Sn3SbTe2 in Immm / r²SCAN+rVV10 / N(EF): 0.42 per eV per atom
Zr10Ge6C in P-31m / DFT-r2SCAN / calculated electronic band gap: 0.00 eV
Ir2CrAl in I4/mmm / DFT-r2SCAN / imaginary part of the interband dielectric function at 0.5 eV: 35 / imaginary part of the interband dielectric function at 0.75 eV: 22 / imaginary part of the interband dielectric function at 1 eV: 22 / imaginary part of the interband dielectric function at 1.25 eV: 25 / imaginary part of the interband dielectric function at 1.5 eV: 28 / imaginary part of the interband dielectric function at 2 eV: 28
Cr2Se3S in Pm, double counting: fixed, kelvin: 600 / PBEsol+DMFT at 600 K with a fixed double counting / magnetic-ion PDOS normalized to the total DOS at the poorer DMFT gap edge (0 when the gap is absent or determined by a wide band): 0.00 %